Computed values

At the PBEsol level, tetragonal YScGa (P4/nmm) shows a cell volume V of 139.4 Å³ and a number of formula units Z of 2. At the r2SCAN level, tetragonal HgTl2F2 (I4/mmm) shows a cell volume V (Z = 2) of 249.9 Å³. At the PET-OMat-S+D3(BJ) (machine-learned potential) level, monoclinic ZrCl2I2 (C2/c) shows a volume of the unit cell of 682.5 Å³ and a number of atoms in the cell of 20. According to HSE06+D3, triclinic Al4TeSeS2Br4 (P1) has a unit-cell volume of 363.3 Å³ and a number of formula units Z of 1. According to r2SCAN, Y2Au6In (I4/mmm) has a volume of the unit cell of 367.9 Å³ and a number of formula units Z of 2. At the r2SCAN+rVV10 level, orthorhombic Na2HgSe2 (Ibam) shows a volume of the conventional unit cell of 514.2 Å³, a number of formula units Z of 4 and a volume per atom of 25.71 Å³. At the SevenNet-l3i5 (machine-learned potential) level, trigonal InAl3N3P (P3m1) shows a unit-cell volume (8 atoms) of 110.8 Å³ and a volume per atom of 13.84 Å³. According to PET-MAD-S 1.6 (machine-learned potential), tetragonal MoRu2Si (P4/mmm) has a volume of the conventional unit cell (4 atoms) of 53.68 Å³ and a volume per atom of 13.42 Å³. At the r2SCAN+rVV10 level, tetragonal BiUTe (P4/nmm) shows a conventional cell volume of 183.3 Å³ and a number of atoms in the cell of 6. According to vdW-DF-cx, fluorite CdF2 (Fm-3m) has a unit cell volume of 157.6 Å³, a number of atoms in the cell of 12 and a volume per atom of 13.13 Å³. According to r2SCAN, rhombohedral KTlBa2Br6 (R3) has a unit cell volume (hexagonal axes, 30 atoms) of 1287 Å³ and a volume per atom of 42.91 Å³. According to HSE06, YGa2 (P6/mmm) has a cell volume (3 atoms) of 62.98 Å³. At the r2SCAN level, orthorhombic K2PdSe2 (Cmc2_1) shows a conventional cell volume of 559.1 Å³ and a number of formula units Z of 4. At the LDA level, rhombohedral NaPt2Se3 (R-3m) shows a conventional cell volume (hexagonal axes) of 785.8 Å³ and a number of atoms in the cell of 36. According to EAM (force field), monoclinic Au3Ag (C2/m) has a cell volume V (8 atoms) of 134.6 Å³. At the r2SCAN+rVV10 level, trigonal Li2CuB (P-3m1) shows a unit cell volume of 99.84 Å³ and a number of formula units Z of 2. According to r2SCAN, rhombohedral MnNiAl2 (R-3m) has a unit cell volume (hexagonal axes) of 306.5 Å³ and a number of formula units Z of 6. At the r2SCAN+rVV10 level, hexagonal Cs3Au3As2 (P6_3mc) shows a unit cell volume of 580.3 Å³ and a number of atoms in the cell of 16. At the PBE level, cubic TiRu2Ag (Fm-3m) shows a volume of the unit cell (16 atoms) of 242.3 Å³. According to PBE, hexagonal Ba6HgSn2 (P-62m) has a cell volume (9 atoms) of 400.2 Å³. According to PBEsol, orthorhombic Mn3CP (Cmcm) has a volume of the unit cell (Z = 4) of 203.1 Å³. According to r2SCAN, rhombohedral AgBiTi2O6 (R3) has a cell volume V (hexagonal axes) of 358.2 Å³ and a number of atoms in the cell of 30. According to GAM, cubic Sc4NO3 (Pm-3m) has a unit cell volume of 92.11 Å³ and a number of atoms in the cell of 8. At the r2SCAN+rVV10 level, Dy3GaS6 (Cmc21) shows a conventional cell volume of 897.2 Å³, a number of atoms in the cell of 40 and a volume per atom of 22.43 Å³.